Computed values

| formula | space group | case | theory | net moment [μB per atom] |
|---|---|---|---|---|
| Bi1 Ca2 O6 Ru1 | Fm-3m | - | DFT (PBEsol) | 0.30 |
| W3Cr3C2N4 | P3m1 | on the lattice of Nb3Cr3C2N4 | MS-B86bl | 0.57 |
| Ge1 O4 U1 | I4_1/amd | - | r2SCAN+U | 0.00 |
| Cr1 Cu3 Ni12 | P4/mmm | - | r2SCAN meta-GGA | 0.38 |